Simulation summary

rhombohedral strontium telluride Sr$_{4}$Te$_{3}$ [R$\bar{3}$m] by LC-ωPBE -> cell volume V (hexagonal axes, Z = 3) 854.8 Å³, volume per atom 40.70 Å³
trigonal Sr$_{3}$Ca$_{3}$IrPt$_{2}$ intermetallic [P3m1] by r²SCAN -> unit cell volume 270.4 Å³, number of formula units Z 1
orthorhombic W$_{4}$Mo intermetallic [Fmmm] by r²SCAN -> unit-cell volume 317.2 Å³, number of formula units Z 4
TiO2 [Imma] by HSE -> unit cell volume (Z = 8) 442.6 Å³
IrRhAl4 [C2/m] by optB88-vdW -> unit-cell volume (Z = 2) 171.6 Å³
Sn2TaSe4Te2 [C2/m] by DFT-LDA -> unit cell volume 459.3 Å³, number of atoms in the cell 18
orthorhombic cesium potassium selenide CsKSe [Pnma] by r²SCAN -> conventional cell volume 465.4 Å³, number of atoms in the cell 12
tetragonal lead iodide PbI$_{2}$ [P4$_{2}$/mnm] by GGA-PBEsol -> unit cell volume (Z = 2) 269.8 Å³
orthorhombic hafnium technetium phosphide HfTcP [Pnma] by GGA-PBE -> unit-cell volume (12 atoms) 185.8 Å³, volume per atom 15.48 Å³
tetragonal Ca$_{4}$Zn intermetallic [I4/mmm] by vdW-DF3-opt1 -> unit cell volume 327.8 Å³, number of formula units Z 2, volume per atom 32.78 Å³
tetragonal Ta$_{2}$MoFe intermetallic [P4/mmm] by r²SCAN -> unit cell volume (4 atoms) 62.04 Å³
InGaAl4N6 [Cm] by PET-MAD-S 1.6 (machine-learned potential) -> volume of the unit cell (Z = 2) 272.9 Å³
rhombohedral CdZn$_{4}$S$_{4}$Se [R3m] by GGA-PBEsol -> volume of the unit cell (hexagonal axes) 625.2 Å³, number of formula units Z 3
hexagonal NaAg$_{3}$Ga$_{2}$ intermetallic [P6/mmm] by r²SCAN -> cell volume V (Z = 1) 117.6 Å³
orthorhombic yttrium technetium silicide YTcSi$_{2}$ [Cmcm] by r²SCAN -> volume of the unit cell 287.4 Å³, number of formula units Z 4
RbPaO3 [Pm-3m] by r²SCAN -> unit cell volume (Z = 1) 84.15 Å³, volume per atom 16.83 Å³
rhombohedral indium gallium aluminum phosphide In$_{3}$Ga$_{2}$Al$_{2}$P$_{7}$ [R3m] by DFT-LDA -> cell volume (hexagonal axes) 921.5 Å³, number of formula units Z 3
orthorhombic Y$_{14}$ScMg intermetallic [Amm2] by r²SCAN -> unit cell volume (32 atoms) 1036 Å³
monoclinic Ag$_{2}$Zn$_{2}$Fe(PO$_{4}$)$_{3}$ [C2/c] by r²SCAN+U -> volume of the unit cell (Z = 4) 884.8 Å³
tetragonal KCuF$_{3}$ [I4/mcm] by AM05 -> unit cell volume (Z = 4) 270.2 Å³
monoclinic indium gallium aluminum antimonide In$_{2}$GaAlSb$_{4}$ [Cm] by PET-OMat-S (machine-learned potential) -> unit cell volume 530.7 Å³, number of formula units Z 2
orthorhombic NbVMo$_{3}$ intermetallic [Cmcm] by r²SCAN -> unit cell volume 310.4 Å³, number of formula units Z 4
GaSe [I4/mcm] by GGA-PBEsol -> unit cell volume 355.7 Å³, number of formula units Z 8
monoclinic platinum tungsten oxide Pt$_{2}$WO$_{5}$ [Pm] by r²SCAN -> volume of the unit cell 434.9 Å³, number of atoms in the cell 32